With BSE on r2SCAN, we obtain for Rb2Zn2O3 (space group No. 12) a linear dichroism of the O K edge of 2.06 Mb and a depth of the O K edge's first peak under the conduction band by the Bethe-Salpeter equation of -1.3 eV.